Simulation summary

rhombohedral Ag₆Au₁₂Pd (space group No. 148) by DFT-r2SCAN -> energy above the convex hull 16 meV per atom, cohesive energy (E_coh) 3.35 eV/atom, density of states at the Fermi level 0.28 per eV per atom, bare linear specific-heat coefficient γ_b 12.7 mJ/(mol K²), D_calc 15.76 g/cm^3, formation energy with SOC -0.060 eV/atom
hexagonal Co₃Sc₂Zn (space group No. 194) by DFT-r2SCAN -> energy above the convex hull 0.0 meV per atom, cohesive energy (E_coh) 4.26 eV/atom, density of states at the Fermi level 0.55 per eV per atom, bare linear specific-heat coefficient γ_b 7.74 mJ/(mol K²), D_calc 6.38 g/cm^3
Sc8Ga2Si (space group C2/m) by DFT-r2SCAN -> energy above the convex hull 88 meV per atom, cohesive energy (E_coh) 4.27 eV/atom, density of states at the Fermi level 0.65 per eV per atom, bare linear specific-heat coefficient γ_b 16.8 mJ/(mol K²), D_calc 3.70 g/cm^3
Fe3Co3Ge2 (space group Pmmm) by DFT-r2SCAN -> energy above the convex hull 70 meV per atom, cohesive energy (E_coh) 4.59 eV/atom, density of states at the Fermi level 0.30 per eV per atom, bare linear specific-heat coefficient γ_b 5.68 mJ/(mol K²), D_calc 8.75 g/cm^3
rhombohedral In₂Rh₃S₂ (space group No. 166) by DFT-r2SCAN -> energy above the convex hull 0.0 meV per atom, cohesive energy (E_coh) 4.48 eV/atom, density of states at the Fermi level 0.46 per eV per atom, bare linear specific-heat coefficient γ_b 7.56 mJ/(mol K²), D_calc 8.03 g/cm^3
tetragonal AsBaIn (space group No. 129) by r2SCAN+rVV10 -> energy above the convex hull 135 meV per atom, cohesive energy (E_coh) 3.53 eV/atom, density of states at the Fermi level 0.24 per eV per atom, bare linear specific-heat coefficient γ_b 1.68 mJ/(mol K²), D_calc 5.25 g/cm^3
RuRh8 (space group I4/mmm) by DFT-r2SCAN -> energy above the convex hull 0.0 meV per atom, cohesive energy (E_coh) 5.54 eV/atom, density of states at the Fermi level 1.03 per eV per atom, bare linear specific-heat coefficient γ_b 21.78 mJ/(mol K²), D_calc 12.46 g/cm^3
Sr2Zn3Ga5 (space group Ibam) by DFT-r2SCAN -> energy above the convex hull 5 meV per atom, cohesive energy (E_coh) 2.65 eV/atom, density of states at the Fermi level 0.30 per eV per atom, bare linear specific-heat coefficient γ_b 7.0 mJ/(mol K²), D_calc 5.91 g/cm^3
rhombohedral Co₉NbTi₂ (space group No. 166) by DFT-r2SCAN -> energy above the convex hull 83 meV per atom, cohesive energy (E_coh) 4.94 eV/atom, density of states at the Fermi level 1.09 per eV per atom, bare linear specific-heat coefficient γ_b 30.7 mJ/(mol K²), D_calc 8.09 g/cm^3
tetragonal B₂CoIrSr (space group No. 119) by DFT-r2SCAN -> energy above the convex hull 39 meV per atom, cohesive energy (E_coh) 5.67 eV/atom, density of states at the Fermi level 0.17 per eV per atom, bare linear specific-heat coefficient γ_b 2.05 mJ/(mol K²), D_calc 7.94 g/cm^3, formation energy with SOC -0.464 eV/atom
orthorhombic BaEuSi (space group No. 62) by DFT-r2SCAN -> energy above the convex hull 0.0 meV per atom, cohesive energy (E_coh) 3.47 eV/atom, density of states at the Fermi level 0.09 per eV per atom, bare linear specific-heat coefficient γ_b 0.66 mJ/(mol K²), D_calc 5.16 g/cm^3
Ca2Au2Ga3 (space group C2/m) by DFT-r2SCAN -> energy above the convex hull 97 meV per atom, cohesive energy (E_coh) 3.39 eV/atom, density of states at the Fermi level 0.42 per eV per atom, bare linear specific-heat coefficient γ_b 6.93 mJ/(mol K²), D_calc 7.89 g/cm^3, formation energy with SOC -0.616 eV/atom